Simulation summary

Within DFT-LDA, Rb2AgInCl6 double perovskite is found to have a birefringence n∥ − n⊥ relative to the optic axis of 0.000.